Calculated properties

Task: estimate the GGA-PBEsol result for tetragonal RhPt8 [#139].
Answer: conventional cell volume (Z = 2) 267.6 Å³

Task: estimate the r²SCAN+D3(BJ) result for tetragonal BeS [#129].
Answer: volume of the conventional unit cell (4 atoms) 63.07 Å³

Q: What does MACE-MPA-0 (machine-learned potential) give for orthorhombic Ti5CrMn6 [#71]?
A: The conventional cell volume is 310.2 Å³ and the number of atoms in the cell is 24.

Task: estimate the PET-OMAD-S+D3(BJ) (machine-learned potential) result for monoclinic ScGa2AlN4 [#6].
Answer: unit cell volume (8 atoms) 92.79 Å³

Task: estimate the SevenNet-0 (machine-learned potential) result for rhombohedral YLuO3 [#155].
Answer: conventional cell volume (hexagonal axes, Z = 6) 428.8 Å³ and volume per atom 14.29 Å³

Q: What does r²SCAN give for B2 CsI?
A: The unit-cell volume is 98.03 Å³ and the number of formula units Z is 1.

Q: What does r²SCAN give for YAlSn2 [P4/mmm]?
A: The unit-cell volume (Z = 1) is 94.68 Å³.

Q: What does r²SCAN give for Hf3GeN [Cmcm]?
A: The volume of the unit cell (Z = 4) is 322.4 Å³ and the volume per atom is 16.12 Å³.

Q: What does PET-OMat-S (machine-learned potential) give for orthorhombic WVSiGe3 [#38]?
A: The volume of the conventional unit cell is 176.9 Å³ and the number of formula units Z is 2.

Task: estimate the r²SCAN result for tetragonal Y2Au2Sn [#127].
Answer: unit cell volume 234.3 Å³ and number of formula units Z 2

Task: estimate the r²SCAN+U result for Mg3Co3(AsO4)4 [P21/c].
Answer: unit cell volume (52 atoms) 631.3 Å³ and volume per atom 12.14 Å³

Q: What does GGA-PBEsol give for orthorhombic MgY2NiCu [#65]?
A: The unit cell volume is 401.7 Å³ and the number of formula units Z is 4.

Q: What does r²SCAN give for rhombohedral RhCu5 [#155]?
A: The unit-cell volume (hexagonal axes, 18 atoms) is 215.3 Å³.

Q: What does GGA-PBEsol give for Tm6In2B [Fm-3m]?
A: The cell volume (Z = 4) is 889.6 Å³.

Task: estimate the r²SCAN result for tetragonal SrSn3 [#99].
Answer: unit cell volume (4 atoms) 120.2 Å³ and volume per atom 30.04 Å³

Q: What does HSE give for zinc-blende ZnSe [#216]?
A: The conventional cell volume (8 atoms) is 185.7 Å³ and the volume per atom is 23.21 Å³.

Task: estimate the GGA-PBEsol result for hexagonal Nb6CuAsP [#174].
Answer: volume of the conventional unit cell (Z = 1) 145.0 Å³

Task: estimate the r²SCAN result for monoclinic CaWO4 [#15].
Answer: volume of the conventional unit cell (24 atoms) 304.1 Å³

Q: What does GGA-PBEsol give for tetragonal Ta3Mn [#123]?
A: The conventional cell volume is 63.22 Å³ and the number of atoms in the cell is 4.

Q: What does MS0 give for CuAu-ordered AlGaN2?
A: The unit-cell volume is 43.50 Å³, the number of formula units Z is 1 and the volume per atom is 10.88 Å³.

Task: estimate the r²SCAN result for tetragonal Na2PrDyO4 [#119].
Answer: conventional cell volume (Z = 2) 235.2 Å³ and volume per atom 14.70 Å³

Task: estimate the HSE result for trigonal SrBe11Se12 [#162].
Answer: unit-cell volume 397.2 Å³, number of atoms in the cell 24 and volume per atom 16.55 Å³

Task: estimate the vdW-DF3-opt2 result for tetragonal YbPO4 [#141].
Answer: unit cell volume (24 atoms) 282.5 Å³

Task: estimate the r²SCAN result for tetragonal Ta2NbVIr4Ge4 [#121].
Answer: volume of the unit cell (Z = 2) 419.3 Å³